Crystal; Symmetry; Functional; Remark; Result
trigonal intermetallic NbTa2; P-3m1; MACE-MPA-0 (machine-learned potential); -; "conventional cell volume 56.50 Å³; number of formula units Z 1"
tetragonal K3O4Cl; I4/mmm; HSE06; -; unit-cell volume (Z = 2) 341.4 Å³
tetragonal intermetallic RhPt2Cu4Ni; I4/mmm; HISS+SOC; -; cell volume (Z = 2) 204.8 Å³
triclinic Al6(C3H8N6)F20·2H2O; P1; r2SCAN+rVV10; -; cell volume (49 atoms) 442.5 Å³
Ag3PtF8; C222; r2SCAN; -; volume of the unit cell (24 atoms) 420.7 Å³
orthorhombic calcium zinc cadmium silicide Ca4ZnCd3Si4; Imm2; PET-MAD-S 1.6 (machine-learned potential); -; conventional cell volume (24 atoms) 553.7 Å³
alpha-dicobalt silicide; -; PBEsol; -; "unit-cell volume 123.0 Å³; number of formula units Z 4"
rhombohedral CsKGe2I6; R3m; LDA; -; unit cell volume (hexagonal axes, 30 atoms) 1184 Å³
orthorhombic potassium barium hafnium telluride KBa2HfTe5; Cmcm; r2SCAN+rVV10; -; "volume of the unit cell 1222 Å³; number of formula units Z 4"
BaAu2SnSe4; I222; r2SCAN; -; "unit cell volume (16 atoms) 476.6 Å³; volume per atom 29.79 Å³"
triclinic intermetallic Nb3VAu2; P-1; PET-OMAD-S (machine-learned potential); -; cell volume V (Z = 2) 197.8 Å³
orthorhombic intermetallic Pd2LiCd5; Cmmm; HSE06; doubtful: it relaxed to a cell whose proportions differ from the given one's by over 8%; "volume of the unit cell 289.6 Å³; number of atoms in the cell 16"
monoclinic Ir2As2TeSe; P21; r2SCAN; -; "unit cell volume 226.5 Å³; number of formula units Z 2; volume per atom 18.88 Å³"
BeV2O6; C2; r2SCAN; -; "unit cell volume 250.9 Å³; number of formula units Z 2"
orthorhombic intermetallic LuAl; Cmcm; PBE; -; "volume of the unit cell 181.1 Å³; number of atoms in the cell 8"
Bi3InSe6; Cmc21; r2SCAN; -; "cell volume V 1163 Å³; number of atoms in the cell 40"
Cs2HgSe; Pm-3m; MACE-MPA-0 (machine-learned potential); -; "volume of the conventional unit cell 718.2 Å³; number of formula units Z 4"
TiSiO4; P21; rigid-ion Morse (force field); -; "unit cell volume (24 atoms) 441.0 Å³; volume per atom 18.37 Å³"
pyrochlore Bi2Sn2O7; Fd-3m; r2SCAN+rVV10; -; "cell volume (88 atoms) 1190 Å³; volume per atom 13.52 Å³"
triclinic K2Li8TaNbO10; P1; LDA; -; "cell volume 226.1 Å³; number of formula units Z 1; volume per atom 10.28 Å³"
orthorhombic titanium ruthenium boride Ti6RuB2; Cmmm; r2SCAN; -; "volume of the conventional unit cell (18 atoms) 245.9 Å³; volume per atom 13.66 Å³"
trigonal SnGe2SeTe2; P3m1; rVV10; -; "unit cell volume 176.3 Å³; number of atoms in the cell 6"
orthorhombic intermetallic SrPtAl3; Fmm2; r2SCAN+SOC; -; "cell volume 414.7 Å³; number of formula units Z 4"
Au2GaTe3; Cc; MACE-MPA-0 (machine-learned potential); -; volume of the conventional unit cell (24 atoms) 748.5 Å³